Simulation summary

Ta2Nb5Co6 (No. 166) by r²SCAN -> unit cell volume (hexagonal axes, 39 atoms) 559.3 Å³